First-principles data

With linear response in r2SCAN, we obtain for Ti₄GaAl₅ in P4/m, tetragonal an electron-phonon coupling strength of 0.28. With HSE06, we obtain for CuCrZrS₄ in P2/m, monoclinic a calculated minimum vertical gap between the valence and conduction bands of 0.76 eV. With r2SCAN with HSE06 band edges, we obtain for Oᵢ in praseodymium orthoborate in Pnma, orthorhombic (under the most favorable growth conditions for the defect) (remark: further charges may be stable) an energy of formation for net charge +1 with the electron chemical potential at the VBM of 1.92 eV, an energy of formation for net charge 0 with the electron chemical potential at the VBM of 2.87 eV, an energy of formation for net charge -1 with the electron chemical potential at the VBM of 5.56 eV and an energy of formation for net charge -2 with the electron chemical potential at the VBM of 7.59 eV. With r2SCAN, we obtain for the (10-13) surface of LaCuZnP2 in P3m1 (ending in ZnP over La and, on the other side, ending in P over Cu) a surface energy averaged over both terminations of 0.76 J m-2 and a mean tensile surface stress averaged over in-plane directions of 0.0 N/m. Calculations on hexagonal WC (10-11) on a trigonal Ge₂Sb₂Te₅ (0001) substrate with r2SCAN+rVV10 with HSE06 band edges (remark: this method failed a lab check: a barrier's change between two metals on one substrate) yield a ΦBn of -0.127 eV and a ΦBp of 0.460 eV. Calculations on CaLiLuIn in F-43m, cubic with r2SCAN yield a wavenumber of the lowest-lying optical phonon at the Brillouin zone centre (negative if imaginary) of 99.41 cm⁻¹. Calculations on RbAgIrF₆ in C2, monoclinic with r2SCAN yield an average Bader charge of Rb of 0.94 e, an average Bader charge of Ag of 0.81 e, an average Bader charge of Ir of 2.16 e and an average Bader charge of F of -0.65 e. With r2SCAN+D3(BJ)-ATM, we obtain for a freestanding sheet of PdSe₆I₂ in P-1, triclinic (3-layer-thick film) a cleavage energy of 0.32 J m-2. Calculations on FeNb₂Se₄ in C2/m, monoclinic with r2SCAN yield a N(EF) of 0.30 per eV per atom. Calculations on Cs₂LiGaBi₂ in Ibam, orthorhombic with r2SCAN+rVV10 yield an average Bader volume of Cs of 42.3 Å³, an average Bader volume of Li of 4.6 Å³, an average Bader volume of Ga of 21.3 Å³ and an average Bader volume of Bi of 53.3 Å³. Calculations on C₁₂H₆N₄O₂S in P-1, triclinic with r2SCAN+rVV10 shifted to the HSE06 gap yield a long-wavelength refractive index of 1.98, a clamped-ion dielectric permittivity ε(∞) of 3.92, a real part of the complex refractive index at 589 nm of 2.13, an optical birefringence (λ → ∞) of 0.654, a birefringence at a wavelength of 589 nm of 0.821 and an absorption threshold for vertical transitions at α = 1 μm⁻¹ of 2.42 eV. With HSE06+SOC, we obtain for the InₓAl₁₋ₓP (x = 0.75)/GaAs heterojunction grown on GaAs(001) a conduction band offset Ec(GaAs) − Ec(In₀.₇₅Al₀.₂₅P) of -0.201 eV, a valence band offset Ev(In₀.₇₅Al₀.₂₅P) − Ev(GaAs) of -0.497 eV, a calculated bandgap of In₀.₇₅Al₀.₂₅P of 2.00 eV and a calculated bandgap of GaAs of 1.30 eV. With r2SCAN+rVV10 with HSE06 band edges, we obtain for v_Sb in Ca₅Ga₂Sb₆ in Pbam, orthorhombic (site multiplicity 4, Wyckoff letter h, frac. coords 0.02 0.4 0.5) (remark: further charges may be stable) a (+1/-1) level relative to the valence band maximum of 0.09 eV and a (+1/-1) level's depth below the conduction band minimum of 0.28 eV. With EAM (force field), we obtain for Fe₂Pd₃Au in P4/mmm, tetragonal a volume of 14.1 Å3/atom. With r2SCAN+U, we obtain for BaMn₂O(PO₄)₂ in C2, monoclinic an electron density-of-states effective mass of 18 mₑ, an effective density of states in the conduction band at 300 K of 1.8e+21 cm^-3, an energy separation to the next conduction band of the same spin of 0.44 eV, an absolute energy difference between the majority- and minority-spin conduction band edges of 1.66 eV, a mh of 8.7 mₑ and a mh* (DOS) of 6.6 mₑ. Calculations on Nb5Te4 in I4/m with LDA yield a crystallographic density Dx of 8.60 g/cm3, an E_hull (compound itself excluded from the hull) of -5 meV/atom and a Fermi-level density of states of 0.58 per eV per atom. With r2SCAN+rVV10 with HSE06 band edges, we obtain for N_As in CaAs in P-62m, hexagonal (crystallographic site 2e at (0, 0, 0.29), synthesis conditions most favoring the defect) an energy of formation for net charge 0 with the electron chemical potential at the VBM of 2.28 eV, an energy of formation for net charge -1 with the electron chemical potential at the VBM of 2.83 eV and an energy of formation for net charge -2 with the electron chemical potential at the VBM of 3.45 eV. Calculations on Sc₃Sb₂Te in P-3m1, trigonal (in the Y₃Sb₂Te lattice) with MACE-MPA-0 (machine-learned potential) yield an incompressibility of 30 GPa. Calculations on the (11-20) surface of La4InGa3 in R-3m (5.3 Å film) with r2SCAN (remark: doubtful: the cells may differ in a second way, such as a distortion that only some of them made, so their differences needn't come from the stated change) yield a γ_surf of 0.84 J m-2. With r2SCAN, we obtain for Zr8O2N7 in R-3m a modulus of elasticity in shear of 107 GPa and a Young's modulus of elasticity of 263 GPa. Calculations on the (100) surface of SrIn2I4 in C2/m (12.2 Å film) with r2SCAN+SOC yield a surface ionisation energy of 5.78 eV. Calculations on YAu₆Si₂ in P4/mmm, tetragonal with r2SCAN yield a calculated Eg of 0.00 eV. Calculations on Hf₂VPd in P4/mmm, tetragonal with r2SCAN (remark: metallic, and in good metals electrons carry most of the heat) yield a Pugh's ductility index (B/G) of 2.76, a longitudinal sound velocity vL of 4.15 km s⁻¹, a transverse acoustic velocity of 2.05 km s⁻¹, an average sound velocity of 2.30 km s⁻¹, a Debye characteristic temperature of 262 K and a minimum lattice thermal conductivity κ_min of 0.67 W/m·K. Calculations on Mg₅Rh₆Al in Immm, orthorhombic with r2SCAN yield an optical dielectric constant (real part, 633 nm) of -4.8 and an imaginary part of the dielectric function at 633 nm of 13. As measured, WC (P-6m2) has a Debye temperature of 617 K (from elastic constants, per gram-atom basis, average or preferred value). With HSE06+D3, we obtain for hexagonal tungsten monocarbide in P-6m2, hexagonal a Debye characteristic temperature of 697 K. Calculations on Y₃Zr₃Rh₉Si₂ in P-62m, hexagonal with r2SCAN yield a 450 nm reflectance of 45 %, a 550 nm reflectance of 49 %, a 633 nm reflectance of 55 % and a 650 nm reflectance of 56 %. Calculations on CoSb2-type rhodium diphosphide with r2SCAN yield a Rh a-axis RMS displacement at 298 K of 0.050 Å, a √⟨u_b²⟩ of Rh at 298 K of 0.049 Å, a √⟨u_c²⟩ of Rh at 298 K of 0.050 Å, a P a-axis RMS displacement at 298 K of 0.060 Å, a √⟨u_b²⟩ of P at 298 K of 0.057 Å and a √⟨u_c²⟩ of P at 298 K of 0.059 Å. With HSE06, we obtain for Ba_Cs (site 2 of 2) in Cs₃As₂Cl₉ in P-3m1, trigonal (1-in-6 replacement) an a of 7.817 Å, a lattice constant c of 9.060 Å and a relative change in volume per atom of 3.205 %. With r2SCAN with HSE06 band edges, we obtain for v_Se in BaSrZn₂O₂Se₂ in P3m1, trigonal (crystallographic site 1a located at 0, 0, 0.7) a ZPL (h⁺ capture at q = 0) of 1.57 eV, a relaxation energy for hole capture in charge state 0 of 1.18 eV, an average phonon energy for hole capture in charge state 0 of 22 meV, a lower bound on the Huang–Rhys factor S for hole capture in charge state 0 of 53.1 and a classical energy barrier for hole capture by multiphonon emission at charge 0 of 0.03 eV. Calculations on ScRu₃Al₂ in Cmmm, orthorhombic with r2SCAN yield a Sc 3d orbital occupancy per atom of 1.8, a DOS-weighted average of E − EF over occupied Sc 3d states of -2.15 eV, a Ru 4d orbital occupancy per atom of 7.5, a DOS-weighted average of E − EF over occupied Ru 4d states of -1.98 eV, an Al 3p orbital occupancy per atom of 2.1 and a DOS-weighted average of E − EF over occupied Al 3p states of -3.19 eV. Calculations on RbPuGeSe₄ in P-1, triclinic with r2SCAN+rVV10 yield a magnetization of 0.28 T. Calculations on MgIrAgIn in P-43m, cubic with r2SCAN yield a crystallographic density Dx of 10.67 g/cm3, an average nearest-neighbour interatomic distance of 2.758 Å and an a of 6.490 Å.